| Compound | Symmetry | System | Theory | Result |
|---|---|---|---|---|
| TaRu3 | Pm-3m | - | PBEsol with spin–orbit coupling | superconducting temperature at other mu star (0.10) 7.2 K; superconducting temperature at other mu star (0.16) 3.9 K |
| InAl3N2As2 | Cm | - | HSEsol | density of states within about 0.2 eV of the Fermi level 0.032 states/eV per atom |
| Pbca HfO<sub>2</sub> (011) with a P6<sub>3</sub>/mmc Mg (10-10) overlayer, fit 4 | - | - | r2SCAN+rVV10 | shortest distance across 2.02 Å; interface dipole 0.904 eV |
| Cs2TiPo3 | Cmcm | - | r2SCAN+rVV10 | quadrupole coupling size (Ti) 8.01 MHz; highest NQR line (Ti) 1.67 MHz |
| nisbite (nickel diantimonide) | - | - | r²SCAN | field gradient Vzz (Ni) 0.58 ×10²¹ V/m²; field gradient's asymmetry (Ni) 0.47; quadrupole coupling size (Ni) 2.26 MHz; highest NQR line (Ni) 1.17 MHz; field gradient Vzz (Sb) 11.0 ×10²¹ V/m²; field gradient's asymmetry (Sb) 0.05 |
| MnO(SO4) | C2/c | - | r2SCAN+U | elastic constant (C44) 46.1 GPa; elastic constant (C55) 108 GPa; elastic constant (C66) 44.5 GPa; elastic constant (C15) 19.7 GPa; elastic constant (C25) 25.4 GPa; elastic constant (C35) -29.5 GPa |
| AgAuGa<sub>2</sub>Se<sub>4</sub> | I-4, #82 | - | r2SCAN+rVV10 | gap slope with pressure 48.3 meV/GPa; calculated gap slope with log volume -3.16 eV; calculated least direct gap slope with log volume -3.16 eV; hydrostatic bulk modulus 65.3 GPa |
| La<sub>10</sub>Ga<sub>3</sub>Bi<sub>3</sub> | P-62m, #189 | - | r²SCAN | plasma frequency 1.54 eV; rms Fermi velocity 1.90 ×10⁵ m/s; resistivity times mean free path 41.7 ×10⁻¹⁶ Ω m²; lowest plasma frequency 1.10 eV; highest plasma frequency 1.72 eV; resistivity times mean free path along best axis 34.7 ×10⁻¹⁶ Ω m² |
| WO<sub>3</sub> (tungstia) | P2<sub>1</sub>/c, #14 | temperature: 900, bands: hse06, carriers: electrons, doping: 19 | r2SCAN's bands fitted to HSE06's (with spin-orbit coupling) | band gap of the bands used, in HSE06 with spin-orbit coupling 2.97 eV |
| In0.867Sc0.133N | P63mc | random alloy | r²SCAN | mixing energy 27.3 meV/atom; interaction parameter 0.473 eV per shared site; density 6.43 g/cm³; volume above Vegard's law 0.6 % |
| CaYCuTeSe<sub>2</sub> | Cmcm, #63 | interstitial H | HSE | transition level above valence band (+1/-1) 0.86 eV; transition level below conduction band (+1/-1) 0.60 eV |
| Hf4CN3 | Pm-3m | - | PBEsol with spin–orbit coupling | highest phonon energy 79 meV |
| SrGa<sub>2</sub>Al<sub>2</sub> | P4/nmm, #129 | - | r²SCAN | states at the Fermi level 0.19 per eV per atom |
| FeP<sub>2</sub>O<sub>7</sub> | P2<sub>1</sub>, #4 | - | r2SCAN+U | mean Bader charge (Fe) 2.09 e; mean Bader charge (P) 3.90 e; mean Bader charge (O) -1.41 e |
| ScZr<sub>4</sub>C<sub>4</sub>O | I4/mmm, #139 | - | r²SCAN | density 6.16 g/cm³; energy above competing phases 2 meV/atom; cohesive energy 7.48 eV/atom; states at Fermi level 0.17 per eV per atom |
| AuInTe2 | I-42d | - | GGA-PBEsol | elastic constant C44 22.92 GPa; Poisson's ratio (Hill average) 0.356; longitudinal speed of sound in a polycrystal 3.155 km/s; transverse speed of sound in a polycrystal 1.494 km/s; elastic Debye temperature 156.6 K |
| Cu<sub>2</sub>Cr<sub>3</sub>NbS<sub>8</sub> | Pmna, #53 | - | r²SCAN | quadrupole coupling size (Nb) 9.55 MHz; highest NQR line (Nb) 1.52 MHz |
| BaPt3Al2 | P6/mmm | - | r²SCAN | resistivity times mean free path along worst axis 24.1 ×10⁻¹⁶ Ω m² |
| LaSc3Al8 | P3m1 | - | r²SCAN | resistivity times mean free path along worst axis 18.4 ×10⁻¹⁶ Ω m² |
| SrHf(BO<sub>3</sub>)<sub>2</sub> | R-3, #148 | T = 300 K | r²SCAN | cubic forces at classical thermal displacements percent of harmonic 14; four phonon percent of heat carrying phonons scattering 8; tunnelling percent of conductivity 5 |
| Hf<sub>2</sub>C | P-3m1, #164 | in the unit cell of Ta<sub>2</sub>C | GGA-PBEsol | bulk modulus 254 GPa |
| SnGe<sub>2</sub>F<sub>8</sub> | C2/m, #12 | - | r2SCAN+rVV10 shifted to the HSE06 gap | refractive index at long wavelengths 1.65; electronic permittivity 2.72; refractive index at 589 nm 1.68; birefringence at long wavelengths 0.071; birefringence at 589 nm 0.083; Abbe number 30 |
| Y<sub>3</sub>Pd<sub>2</sub>Au | Cmmm, #65 | - | r²SCAN | states at Fermi level with spin-orbit coupling 0.62 per eV per atom |
| BaCuF<sub>4</sub> | Cmc2<sub>1</sub>, #36 | neutral Ba vacancy, Ba-rich limit | r²SCAN | unrelaxed formation energy 11.64 eV |